First-principles data

crystal & symmetry & theory & σ$_{abs}$/V for a small spherical nanoparticle in water at λ = 400–700 nm [μm²/μm³] & σ$_{abs}$/V for a small spherical nanoparticle in water at λ = 700–1350 nm [μm²/μm³] \\
\hline
Ba4AgAu3 & Pmm2 & r2SCAN & 37 & 9.4 \\
cubic Sc$_{2}$AgS$_{4}$ & Fd$\bar{3}$m & r2SCAN & 3.8 & 21 \\
hexagonal Ni$_{6}$Ge$_{2}$Sb & P$\bar{6}$2m & r2SCAN & 20 & 5.0 \\
orthorhombic Pt$_{5}$Y$_{3}$ & Cmmm & r2SCAN & 18 & 4.6 \\